Computed values

According to hybrid DFT (HSE06), a Mn-on-Sc substitution in cubic Sc2O3 [Ia-3] (crystallographic site 24d, x/a = 0.29, y/b = 0, z/c = 0.25) has an emission bandwidth at 300 K for hole capture by a center of charge -1 of 0.77 eV. At the r2SCAN with HSE06 band edges level, a F-on-O substitution in monoclinic Ba2BiTaO6 [C2/m] (8j site at (0.03, 0.27, 0.31)) (remark: The perfect crystal gains by a distortion that a defect or a carrier set off in another calculation, so it is probably unstable at 0 K, and these numbers are for the undistorted form) shows an emission bandwidth at 300 K for hole capture by a center of charge 0 of 0.71 eV. At the r2SCAN with HSE06 band edges level, a La-on-Ba substitution in monoclinic Ba6Sc2Al4O15 [P2/c] (on the 4g position, fractional coordinates 0.5, 0.25, 0.58) shows an emission bandwidth at 300 K for hole capture by a center of charge 0 of 0.70 eV. According to r2SCAN with HSE06 band edges, a N-on-O substitution in orthorhombic TiSn3O8 [Immm] (site multiplicity 4, Wyckoff letter h, frac. coords 0 0.2 0.5) has an emission bandwidth at 300 K for hole capture by a center of charge -1 of 0.60 eV.